Calculated properties

Nb3Se4S2 (space group P3m1, No. 156) / r2SCAN+rVV10 / energy of formation -1.06 eV/atom
TaAuAg2Te4 (space group P-42m, No. 111) / r2SCAN+rVV10 / energy of formation -0.20 eV/atom
Hf2ScYN4 (space group Imma, No. 74) / r2SCAN meta-GGA / energy of formation -2.02 eV/atom
Ag2B (space group Pnnm) / r2SCAN+SOC (remark: doubtful: it includes the strain energy of another functional's geometry) / energy of formation 0.82 eV/atom
Au6Y2Si3 (space group P-62m, No. 189) / r2SCAN meta-GGA / energy of formation -0.58 eV/atom
AgSr8Ba23O32 (space group P4/mmm, No. 123) / r2SCAN0 / energy of formation -2.67 eV/atom
Ga3Ru2Ti3 (space group P-62m, No. 189) / DFT (PBEsol) / energy of formation -0.49 eV/atom
TaScMg (space group I4mm, No. 107) / DFT (PBEsol) / energy of formation 0.12 eV/atom